MoP (space group P-6m2, #187)
functional: r2SCAN
unit cell volume: 28.84 Å³
number of atoms in the cell: 2

CuLiSi (space group P6<sub>3</sub>/mmc, #194)
functional: r2SCAN
unit cell volume: 77.16 Å³
number of formula units Z: 2